Computed values

Compound  Space group  Functional  Polycrystalline Poisson's ratio ν (Hill average)  Speed of sound (longitudinal, polycrystalline) [km s⁻¹]  Speed of sound (shear waves, polycrystal) [km s⁻¹]  Θ_D (elastic) [K]
TaPt  No. 51  DFT (PBEsol)  0.305  4.691  2.486  328.6
Mo3Pd  No. 223  DFT (r2SCAN)  0.355  5.926  2.810  378.6